Calculated properties

VCdI4, ultrathin sheet by HSEsol → ionization potential (IP) 6.29 eV
MgZn3F8 (Cm), (100) surface, ending in F over Zn and F, from the bulk band edges by r2SCAN meta-GGA → surface ionization potential (IP) 8.35 eV